According to r2SCAN meta-GGA, CaYNi2Al4 in Amm2 has a cell volume V of 289.3 Å³ and a number of formula units Z of 2.

According to DFT (PBEsol), Pd2In in C2/m has a conventional cell volume of 193.7 Å³, a number of atoms in the cell of 12 and a volume per atom of 16.14 Å³.

At the r2SCAN meta-GGA level, LiTiCoGe in F-43m shows a unit-cell volume of 193.6 Å³, a number of formula units Z of 4 and a volume per atom of 12.10 Å³.

According to r2SCAN meta-GGA, Li2YPd2As2 in R-3m has a unit-cell volume (hexagonal axes, Z = 3) of 359.9 Å³ and a volume per atom of 17.14 Å³.